Calculated properties

[r2SCAN, for its lowest face] Ba1 P2 Sn2 [R-3m]: γ_s = 0.19 J m-2, ionization potential of the surface = 4.08 eV
[r2SCAN+rVV10, for its lowest face] Cd2 Rh1 [P4/mmm]: γ_s = 1.32 J m-2, work function = 4.31 eV